Computed values

PET-OMAD-S (machine-learned potential) gives Al1 Bi2 Sr1 (space group P4/mmm) a unit cell volume (4 atoms) of 113.0 Å³ and a volume per atom of 28.24 Å³.
PBEsol gives rutile iridium(IV) oxide a unit cell volume (6 atoms) of 63.06 Å³.
PET-OMat-S (machine-learned potential) gives Ba1 Sb1 Si1 (space group P6̄m2) a conventional cell volume of 96.30 Å³ and a number of formula units Z of 1.
r2SCAN+rVV10 predicts that Cd10 Mg4 Sn1 Te16 (space group Cm) has a unit-cell volume of 2135 Å³ and a number of formula units Z of 2.
PBE gives Rb4SiS4 (space group P-421c) a unit cell volume of 606.4 Å³ and a number of formula units Z of 2.
r2SCAN predicts that F6 Ge1 Ti1 (space group R3) has a cell volume V (hexagonal axes, Z = 3) of 379.0 Å³ and a volume per atom of 15.79 Å³.
SCAN gives Ge2 Sn1 (space group P6₂22) a unit cell volume (9 atoms) of 192.3 Å³ and a volume per atom of 21.37 Å³.
PBEsol gives Ca3 Ge2 O8 Pb1 (space group C2) a volume of the unit cell of 402.1 Å³ and a number of atoms in the cell of 28.
PBEsol gives caesium metaarsenite (CsAsO₂) (space group P3₁21) a unit-cell volume (12 atoms) of 254.9 Å³.
r2SCAN predicts that Ti1 Zn13 (space group C2/m) has a conventional cell volume (28 atoms) of 421.7 Å³.
r2SCAN gives ordered Ga₀.₂₅Al₀.₇₅As (space group Cc) a conventional cell volume (32 atoms) of 731.3 Å³.
r2SCAN gives blue gold (AuIn₂) a cell volume (Z = 4) of 283.0 Å³ and a volume per atom of 23.59 Å³.
PBE predicts that Hf1 O8 Si2 Zr1 (space group I4̄m2) has a unit-cell volume of 267.0 Å³ and a number of atoms in the cell of 24.
r2SCAN+U+rVV10 predicts that cupric chromate (CuCrO₄) (space group Pnma) has a conventional cell volume (24 atoms) of 285.6 Å³.
r2SCAN+rVV10 gives Mg2 P4 Si1 Sn1 (space group Pc) a cell volume of 364.6 Å³ and a number of formula units Z of 2.
r2SCAN gives Ag1 Cu1 (space group Pm3̄m) a unit cell volume (2 atoms) of 28.97 Å³.
r2SCAN+rVV10 predicts that Hf3 Mo1 S1 Se5 Te2 (space group Pm) has a unit-cell volume (Z = 1) of 297.7 Å³.
optB88-vdW predicts that La1 S2 Tl1 (space group R3̄m) has a unit cell volume (hexagonal axes, 12 atoms) of 354.6 Å³.
r2SCAN predicts that Lu1 Mg1 Sn1 (space group I4/mmm) has a unit cell volume (Z = 4) of 292.0 Å³.
EAM (force field) gives Co1 Fe1 Pd4 (space group P4/mmm) a cell volume V of 82.41 Å³ and a number of formula units Z of 1.
r2SCAN predicts that Ge1 Ni7 (space group P6̄m2) has a cell volume of 86.48 Å³ and a number of atoms in the cell of 8.
r2SCAN+rVV10 gives Ir1 S1 Te2 Y4 (space group P2/m) a cell volume V (Z = 1) of 208.2 Å³.
rigid-ion Morse (force field) gives GeSi3O8 (space group C2) a cell volume V of 347.6 Å³, a number of atoms in the cell of 24 and a volume per atom of 14.48 Å³.
r2SCAN gives Mg2 Pt2 Rh1 Y3 Zn1 (space group Amm2) a volume of the conventional unit cell (18 atoms) of 368.3 Å³ and a volume per atom of 20.46 Å³.